Q: What does MACE-MPA-0 (machine-learned potential) give for tetragonal In3Au4Mn (space group I4/mmm, no. 139)?
A: The bulk elastic modulus is 80 GPa.

Task: estimate the r2SCAN meta-GGA result for monoclinic IrNi2Mg8 (space group C2/m, no. 12).
Answer: reflectivity (450 nm) 62 %, reflectivity (550 nm) 56 %, reflectivity (633 nm) 59 % and reflectivity (650 nm) 60 %

Task: estimate the r2SCAN meta-GGA result for cubic ZrZnF6.
Answer: pressure coefficient of the band gap dE_g/dP -34.2 meV/GPa, calculated volumetric deformation potential of the energy gap 3.09 eV, calculated change in the smallest direct energy gap per unit volumetric strain 3.09 eV and bulk modulus 90.3 GPa

Q: What does HSE06+SOC give for AgBi2InS5 (space group Cmc21)?
A: The σa/τ (undoped, 900 K) is 0.0014 ×10¹⁸ per Ω m s, the intrinsic b-axis conductivity per unit relaxation time (σb/τ) at T = 900 K is 0.00013 ×10¹⁸ per Ω m s and the intrinsic σ/τ along c at 900 K is 0.00020 ×10¹⁸ per Ω m s.

Task: estimate the r2SCAN meta-GGA result for O on As's site next to Si on As's site in zinc-blende GaAs (space group F-43m) (remark: the host may rearrange around O_As–Si_As(-2)).
Answer: metastable trap level Et − Ev (−/2−) 0.87 eV

Task: estimate the r2SCAN meta-GGA result for tetragonal Mn5WNb4 (space group P4/mmm, no. 123).
Answer: imaginary part of the interband dielectric function at 0.5 eV 21, imaginary part of the interband dielectric function at 0.75 eV 18, imaginary part of the interband dielectric function at 1 eV 24, imaginary part of the interband dielectric function at 1.25 eV 28, imaginary part of the interband dielectric function at 1.5 eV 36 and imaginary part of the interband dielectric function at 2 eV 47

Task: estimate the r2SCAN+rVV10 shifted to the HSE06 gap result for hexagonal MoVSe4 (space group P-6m2, no. 187).
Answer: RI at 589 nm (polarization ⊥ c) 4.27 and nc(589 nm) 3.47

Q: What does r2SCAN+rVV10 give for triclinic C18H18N4NiO6 (space group P-1, no. 2)?
A: The stiffness coefficient c11 is 27.4 GPa, the stiffness coefficient c12 is 18.8 GPa, the stiffness coefficient c13 is 19.1 GPa, the stiffness coefficient c22 is 63.7 GPa, the stiffness coefficient c23 is 11.5 GPa and the stiffness coefficient c33 is 46.5 GPa.

Q: What does GFN1-xTB (tight binding) give for orthorhombic Sn2Ge4SiC (space group Fmm2, no. 42) (+1.6% uniaxial strain along [001])?
A: The energy difference ΔE with respect to the unstrained lattice is 1.123 meV atom⁻¹ and the uniaxial stress (+ tensile, − compressive) is 1.014 GPa.

Task: estimate the r2SCAN meta-GGA result for monoclinic Sc2Se2O10Te (space group P21/c, no. 14) (at 300 K).
Answer: cubic force at classical thermal amplitudes (% of harmonic) 16, four-phonon percentage of the total scattering rate of heat-carrying phonons 31 and coherences' conductivity κC as a percentage of total lattice thermal conductivity 49

Task: estimate the HSE06 hybrid DFT result for TaPdZn2 (space group P4/mmm).
Answer: formation energy per atom -0.30 eV per atom

Q: What does r2SCAN+U+rVV10 give for trigonal VYRbBr6 (space group P-31c, no. 163)?
A: The E_hull is 36 meV atom⁻¹ and the crystallographic density Dx is 3.68 g/cm3.

Q: What does r2SCAN+U shifted to the HSE06 gap give for rhombohedral NiMgLa2O6 (space group R-3, no. 148)?
A: The static index of refraction (electronic only) is 2.36, the high-frequency dielectric constant is 5.57, the index of refraction at 589 nm is 2.52, the long-wavelength birefringence is 0.031, the Δn(589 nm) is 0.038 and the reciprocal dispersive power is 9.7.

Q: What does PET-MAD-S 1.6 (machine-learned potential) give for KBe4As3 (space group P4/mmm)?
A: The mean atomic volume is 17.3 Å3/atom.

Q: What does DFT (PBEsol) give for tetragonal PtMgSrGe2 (space group I-4m2, no. 119) (+2.25% biaxial strain in the (001) plane)?
A: The density of electronic states g(E) within roughly 0.2 eV on either side of the Fermi level is 0.364 states/eV per atom, the energy difference ΔE with respect to the unstrained lattice is 7.549 meV atom⁻¹ and the average of the two in-plane principal stresses (tension taken as positive) is 2.479 GPa.

Q: What does HSE06 hybrid DFT give for cubic ordered Cd0.25Hg0.75S (space group P-43m, no. 215) (+1.5% biaxial strain in the (110) plane)?
A: The calculated smallest valence-to-conduction band gap at the same k-point is 0.713 eV.

Task: estimate the r2SCAN meta-GGA result for MnNi2AuN (space group P4/mmm).
Answer: formation energy per atom -0.27 eV per atom

Q: What does DFT-LDA give for trigonal Sn3ZrSSe7 (space group P3m1, no. 156)?
A: The mean atomic volume is 23.9 Å3/atom.

Q: What does r2SCAN meta-GGA give for TbTm3(PO4)4 (space group Cm)?
A: The electron effective mass me* along the b direction is 1.3 m₀, the electron effective mass at 4° from [10−1] is 1.8 m₀ and the electron effective mass at 4° from [101] is 2.4 m₀.

Q: What does r2SCAN+SOC give for holes in the valence band of monoclinic GaCuOS (space group P21/c, no. 14) (remark: The undoped crystal's own electrons and holes change the coefficient by 10 μV/K or more up to 10¹⁹ per cm³ at 600 K and up to 10²⁰ at 900 K, and the second set's often at heavier doping and lower temperature too. Those values, of which some even have their sign reversed, hang on the gap, and on giving electrons and holes the same relaxation time. r2SCAN usually makes a gap too narrow. HSE06 gives these bands a gap of 1.33 eV)?
A: The Seebeck coefficient α for a doping density of 1e+18/cm³ at 600 K is -159 μV K⁻¹, the Seebeck coefficient α for a doping density of 1e+19/cm³ at 600 K is 472 μV K⁻¹, the Seebeck coefficient α for a doping density of 1e+20/cm³ at 600 K is 370 μV K⁻¹ and the Seebeck coefficient α for a doping density of 1e+21/cm³ at 600 K is 174 μV K⁻¹.

Task: estimate the N12 result for tetragonal ordered SrPd2As1.5Sb0.5 (space group P-4m2, no. 115).
Answer: mean atomic volume 20.1 Å3/atom

Task: estimate the r2SCAN meta-GGA result for NdMn2Si2 (space group I4/mmm).
Answer: formation energy per atom -0.62 eV per atom

Q: What does r2SCAN+U+rVV10 shifted to the HSE06 gap give for monoclinic ZrFeBr7 (space group Pc, no. 7)?
A: The calculated onset energy in excess of the band gap Eg is 0.04 eV, the photon energy hν at the 10 per micron onset of direct absorption is 2.92 eV, the direct-transition absorption coefficient α(589 nm) is 0.00 per μm and the theoretical maximum power conversion efficiency of a 0.5 μm thick solar cell from direct absorption is 7.7 %.

Task: estimate the r2SCAN+U result for monoclinic Sn3MnKO8 (space group Cm, no. 8).
Answer: Sn 5p PDOS per atom integrated over occupied states 0.9, barycentre of the filled part of the Sn 5p band referenced to the valence band edge Ev -6.00 eV, O 2p PDOS per atom integrated over occupied states 5.1 and barycentre of the filled part of the O 2p band referenced to the valence band edge Ev -4.47 eV